SevenNet-l3i5 (machine-learned potential) gives Ba2 Cu1 F1 O2 (R3̄m, #166) a volume of the unit cell (hexagonal axes) of 408.1 Å³ and a number of atoms in the cell of 18.

PBE predicts that CaGa2As2 (R-3m) has a volume of the unit cell (hexagonal axes) of 356.0 Å³, a number of atoms in the cell of 15 and a volume per atom of 23.73 Å³.

r2SCAN predicts that Al1 K5 O22 W6 (C2, #5) has a volume of the unit cell of 2101 Å³ and a number of formula units Z of 4.

GFN1-xTB (tight binding) predicts that GaAl3As3P (R3m) has a volume of the unit cell (hexagonal axes) of 529.5 Å³ and a number of atoms in the cell of 24.

r2SCAN predicts that Ag2 Nd1 Si2 (I4/mmm, #139) has a volume of the unit cell of 191.1 Å³, a number of formula units Z of 2 and a volume per atom of 19.11 Å³.

SevenNet-l3i5+D3(BJ) (machine-learned potential) gives Cd1 Se1 Te1 Zn1 (Pmm2, #25) a volume of the unit cell of 113.3 Å³, a number of atoms in the cell of 4 and a volume per atom of 28.33 Å³.

r2SCAN predicts that Ba1 O4 Zn3 (Pmc2₁, #26) has a volume of the unit cell of 228.0 Å³ and a number of atoms in the cell of 16.

r2SCAN predicts that Se4 Ta3 (C2/m, #12) has a volume of the unit cell of 278.3 Å³ and a number of atoms in the cell of 14.